LaBaI5 in C2/c was studied in AM05, where its cell volume (Z = 4) equals 1112 Å³ and its volume per atom equals 39.72 Å³.

Within PBEsol, Cu6AgAlCo6 in Pm is found to have a cell volume (Z = 1) of 162.8 Å³.